DFT results

With HSE06 hybrid DFT, we obtain for TiPtSi [Pnma, No. 62] a volume of the conventional unit cell (12 atoms) of 175.1 Å³.
Calculations on Cs2LiLuCl6 [Fm-3m, No. 225] with r2SCAN meta-GGA yield a volume of the unit cell (Z = 4) of 1130 Å³.
Calculations on Ca2PtIn [P4/mmm, No. 123] with OFR2 yield a unit cell volume (4 atoms) of 94.75 Å³.
With BEEF-vdW, we obtain for NiPtO4 [P2/m, No. 10] a conventional cell volume (Z = 1) of 72.42 Å³ and a volume per atom of 12.07 Å³.